DFT results

r²SCAN gives rhombohedral V2CS (R-3m) an avg. Im ε_inter for λ from 800 to 2500 nm of 44. r²SCAN gives Nb2Ga3Al3 (P-4m2) an avg. Im ε_inter for λ from 800 to 2500 nm of 12. r2SCAN+rVV10 predicts that trigonal Ta2CTeS (P3m1) has an avg. Im ε_inter for λ from 800 to 2500 nm of 33. r²SCAN predicts that MgZr3N (C2/m) has an avg. Im ε_inter for λ from 800 to 2500 nm of 33. r²SCAN predicts that tetragonal Zr2MoB2 (P4/mbm) has an avg. Im ε_inter for λ from 800 to 2500 nm of 36. r2SCAN+rVV10 predicts that rhombohedral La2IrCl (R-3m) has an avg. Im ε_inter for λ from 800 to 2500 nm of 15. r²SCAN predicts that tetragonal BaAg6Ge2 (P4/mmm) has an avg. Im ε_inter for λ from 800 to 2500 nm of 31. r²SCAN gives tetragonal Zr2Pd2AgAuIn2 (P-4m2) an avg. Im ε_inter for λ from 800 to 2500 nm of 25. r²SCAN gives tetragonal Ca3ZrRh4 (P4/mmm) an avg. Im ε_inter for λ from 800 to 2500 nm of 37. r²SCAN predicts that tetragonal SrIrAlSi2 (I-4m2) has an avg. Im ε_inter for λ from 800 to 2500 nm of 22. r²SCAN predicts that HfZrV2As2 (I4mm) has an avg. Im ε_inter for λ from 800 to 2500 nm of 31. r²SCAN predicts that tetragonal ordered Hf1.5Zr0.5Cu (P4mm) has an avg. Im ε_inter for λ from 800 to 2500 nm of 40. r²SCAN predicts that rhombohedral BaMg2Au4Zn (R-3m) has an avg. Im ε_inter for λ from 800 to 2500 nm of 32. r²SCAN predicts that monoclinic ordered CaGa1.5Al0.5 (Cm) has an avg. Im ε_inter for λ from 800 to 2500 nm of 27. r²SCAN gives orthorhombic Y3Ru (Pnma) an avg. Im ε_inter for λ from 800 to 2500 nm of 36. r²SCAN predicts that tetragonal Ti3Mn (P4/mmm) has an avg. Im ε_inter for λ from 800 to 2500 nm of 44. r²SCAN predicts that hexagonal Ni2HfSn (P63/mmc) has an avg. Im ε_inter for λ from 800 to 2500 nm of 24. r²SCAN predicts that orthorhombic Ag4Au4In3 (Immm) has an avg. Im ε_inter for λ from 800 to 2500 nm of 40. r²SCAN predicts that orthorhombic Sc5Rh4Si6 (Immm) has an avg. Im ε_inter for λ from 800 to 2500 nm of 26. r²SCAN gives monoclinic BaAu2As2 (P21/m) an avg. Im ε_inter for λ from 800 to 2500 nm of 25. r²SCAN predicts that orthorhombic Pt3Au5 (Cmmm) has an avg. Im ε_inter for λ from 800 to 2500 nm of 29. r²SCAN gives orthorhombic NiIrSi2 (Pmc21) an avg. Im ε_inter for λ from 800 to 2500 nm of 13. r2SCAN+rVV10 predicts that monoclinic zirconium tritelluride (ZrTe3) (P21/m) has an avg. Im ε_inter for λ from 800 to 2500 nm of 15. r²SCAN predicts that tetragonal LaRh4Ge6 (I-42m) has an avg. Im ε_inter for λ from 800 to 2500 nm of 15.